Computed values

We ran PBEsol+DMFT on GeNiRh<sub>2</sub> in Fm-3m and found that its largest paramagnetic-state d-shell local moment at long times is 0.611 μ_B, its maximum instantaneous local moment of a d shell is 1.188 μ_B and its effective mass enhancement is 2.156. When Co4Ga3Ge in P4/mmm (-0.5% uniaxial strain along [110]) is calculated with PBEsol+DMFT, the largest paramagnetic-state d-shell local moment at long times is 0.312 μ_B, the maximum instantaneous local moment of a d shell is 1.379 μ_B and the effective mass enhancement is 1.581. When substitutional Li on the Pt site (Li<sub>Pt</sub>) in L12 MnPt<sub>3</sub> (1 in 24) is calculated with PBEsol+DMFT, the largest paramagnetic-state d-shell local moment at long times is 3.866 μ_B and the maximum instantaneous local moment of a d shell is 3.985 μ_B. We ran PBEsol+DMFT on substitutional Se on the P site (Se<sub>P</sub>) in CoCrP in Pnma (1 in 8) and found that its largest paramagnetic-state d-shell local moment at long times is 1.668 μ_B and its maximum instantaneous local moment of a d shell is 2.527 μ_B. We ran PBEsol+DMFT on ZrTi in P-6m2 (1 + 1 superlattice) and found that its largest paramagnetic-state d-shell local moment at long times is 0.127 μ_B, its maximum instantaneous local moment of a d shell is 1.658 μ_B and its effective mass enhancement is 1.097. When Ti2TaGe in Fm-3m is calculated with PBEsol+DMFT, the largest paramagnetic-state d-shell local moment at long times is 0.096 μ_B, the maximum instantaneous local moment of a d shell is 1.623 μ_B and the effective mass enhancement is 1.123. We ran PBEsol+DMFT on neutral antisite Mg on the Fe sublattice (Mg<sub>Fe</sub>) in FeGa<sub>3</sub>Mg<sub>2</sub> in P6<sub>3</sub>/mmc (36-atom cell) and found that its largest paramagnetic-state d-shell local moment at long times is 0.917 μ_B and its maximum instantaneous local moment of a d shell is 1.915 μ_B. We ran PBEsol+DMFT on Cr3AgO8 in C2/m and found that its largest paramagnetic-state d-shell local moment at long times is 2.742 μ_B and its maximum instantaneous local moment of a d shell is 2.951 μ_B. We ran PBEsol+DMFT on S<sub>3</sub>Se<sub>3</sub>VZr<sub>2</sub> in P3m1 and found that its largest paramagnetic-state d-shell local moment at long times is 1.150 μ_B, its maximum instantaneous local moment of a d shell is 2.011 μ_B and its effective mass enhancement is 2.100. When substitutional Sn on the Si site (Sn<sub>Si</sub>) in gupeiite (Fe<sub>3</sub>Si) (1 in 8) is calculated with PBEsol+DMFT, the largest paramagnetic-state d-shell local moment at long times is 2.329 μ_B and the maximum instantaneous local moment of a d shell is 2.596 μ_B. We ran PBEsol+DMFT on substitutional Al on the Zn site (Al<sub>Zn</sub>) in OTi<sub>3</sub>Zn<sub>2</sub> in P4<sub>1</sub>32 (1 in 8) and found that its largest paramagnetic-state d-shell local moment at long times is 0.289 μ_B and its maximum instantaneous local moment of a d shell is 1.661 μ_B. When Cu<sub>2</sub>PdTe<sub>6</sub> in P-31m is calculated with PBEsol+DMFT, the largest paramagnetic-state d-shell local moment at long times is 0.029 μ_B, the maximum instantaneous local moment of a d shell is 0.811 μ_B and the effective mass enhancement is 1.005.